Compound & Space group & System & Method & Result \\
\hline
MgTi0.75Ge0.25O3 & R-3 & randomly substituted solid solution & r²SCAN & avg. NN spacing (Ti–O) 1.98 angstrom; avg. NN spacing (Ge–O) 1.92 angstrom \\
Co2Fe0.75V0.25Al & Fm-3m & random alloy & r²SCAN & avg. NN spacing (Co–Fe) 2.46 angstrom; avg. NN spacing (Co–V) 2.45 angstrom \\
Al3RuC3 & R-3m & randomly substituted solid solution & r²SCAN & avg. NN spacing (Al–C) 2.06 angstrom; avg. NN spacing (Ru–C) 2.12 angstrom \\
TiTe1.485S0.515 & P-3m1 & randomly substituted solid solution & r²SCAN+rVV10 & avg. NN spacing (Ti–Te) 2.77 angstrom; avg. NN spacing (Ti–S) 2.42 angstrom \\
La0.625Sc0.375VO4 & I4_1/amd & randomly substituted solid solution & r²SCAN & avg. NN spacing (La–O) 2.49 angstrom; avg. NN spacing (Sc–O) 2.32 angstrom \\
Fe1.5Rh0.5MnAl & I4mm & randomly substituted solid solution & r²SCAN & avg. NN spacing (Rh–Al) 2.56 angstrom \\
LaCu0.75Al0.25O3 & R-3c & random alloy & r²SCAN & avg. NN spacing (Cu–O) 1.95 angstrom; avg. NN spacing (Al–O) 1.91 angstrom \\
BaZr0.7Si0.3(PO4)2 & C2/m & random alloy & r²SCAN & avg. NN spacing (Zr–O) 2.07 angstrom; avg. NN spacing (Si–O) 1.79 angstrom \\